Simulation summary

With perturbation theory (r²SCAN), we obtain for Sc3InS6 (I4_1/amd, #141) (temperature: 600, bands: hse06, carriers: electrons, doping: 19) a high-frequency dielectric constant ε∞ used in the AMSET calculation of 6.3.